Computed values

sodalite-type OZn
functional: DFT-LDA
cell volume: 169.5 Å³
number of formula units Z: 6

monoclinic AlCu2InO4 [C2/m, #12]
functional: DFT-LDA
cell volume: 184.8 Å³
number of formula units Z: 2
volume per atom: 11.55 Å³